Computed values

Formula, Space group, Theory, P-type doping limit above the valence-band top [eV], N-type doping limit below the conduction-band bottom [eV]
BaSrSi4, Pnma, "the study of doping limits (r2SCAN, against HSE06's band edges)", 0.01, -0.50
Cd6 Hg4 Se12 Sn1, No. 111, "the study of doping limits (r2SCAN+rVV10, against HSE06's band edges)", 0.55, -0.42